Calculated properties

monolayer BiOBr on a Fe(110) electrode; r²SCAN+rVV10; unrelaxed W_sep: 0.626 J/m2; out-of-plane spacing between the 2D layer and the electrode: 2.45 Å; WF of the contact: 5.04 eV; vacuum level shift on adding the 2D layer: -0.756 eV
monolayer PdS₂ on a TiTe₂ electrode; r²SCAN+rVV10; unrelaxed W_sep: 0.276 J/m2; out-of-plane spacing between the 2D layer and the electrode: 3.288 Å; WF of the contact: 5.024 eV; vacuum level shift on adding the 2D layer: -0.033 eV
monolayer phosphorene on a Sn(100) electrode; r²SCAN+rVV10; unrelaxed W_sep: 0.473 J/m2; out-of-plane spacing between the 2D layer and the electrode: 3.252 Å; WF of the contact: 4.192 eV; vacuum level shift on adding the 2D layer: 0.335 eV
monolayer Bi2Te3 on TaN(100); r²SCAN+rVV10; unrelaxed W_sep: 1.24 J/m2; out-of-plane spacing between the 2D layer and the electrode: 2.81 Å; WF of the contact: 3.12 eV; vacuum level shift on adding the 2D layer: 0.997 eV
monolayer WSe2 on Nb2CS2; r²SCAN+rVV10; unrelaxed W_sep: 0.380 J/m2; out-of-plane spacing between the 2D layer and the electrode: 3.148 Å; WF of the contact: 5.790 eV; vacuum level shift on adding the 2D layer: -0.457 eV
monolayer SnSe on an Al(111) electrode; r²SCAN+rVV10; unrelaxed W_sep: 0.608 J/m2; out-of-plane spacing between the 2D layer and the electrode: 2.951 Å; WF of the contact: 4.120 eV; vacuum level shift on adding the 2D layer: -0.072 eV
monolayer antimonene on a Ni(100) electrode; r²SCAN+rVV10; unrelaxed W_sep: 1.90 J/m2; out-of-plane spacing between the 2D layer and the electrode: 2.16 Å; WF of the contact: 5.06 eV; vacuum level shift on adding the 2D layer: -0.627 eV
monolayer phosphorene on a TaSe₂ electrode; r²SCAN+rVV10; unrelaxed W_sep: 0.307 J/m2; out-of-plane spacing between the 2D layer and the electrode: 3.415 Å; WF of the contact: 5.596 eV; vacuum level shift on adding the 2D layer: -0.357 eV
monolayer WSe2 on Au(100); r²SCAN+rVV10; unrelaxed W_sep: 0.718 J/m2; out-of-plane spacing between the 2D layer and the electrode: 2.798 Å; WF of the contact: 5.202 eV; vacuum level shift on adding the 2D layer: -0.813 eV
monolayer PtSe₂ on a Pt(110) electrode; r²SCAN+rVV10; unrelaxed W_sep: 1.77 J/m2; out-of-plane spacing between the 2D layer and the electrode: 2.17 Å; WF of the contact: 5.39 eV; vacuum level shift on adding the 2D layer: -0.294 eV
monolayer ZrS₂ on a Pt(111) electrode; r²SCAN+rVV10; unrelaxed W_sep: 1.31 J/m2; out-of-plane spacing between the 2D layer and the electrode: 2.17 Å; WF of the contact: 5.84 eV; vacuum level shift on adding the 2D layer: -0.311 eV
monolayer HfS₂ on a Ti₃C₂Cl₂ electrode; r²SCAN+rVV10; unrelaxed W_sep: 0.244 J/m2; out-of-plane spacing between the 2D layer and the electrode: 3.32 Å; WF of the contact: 4.52 eV; vacuum level shift on adding the 2D layer: 0.614 eV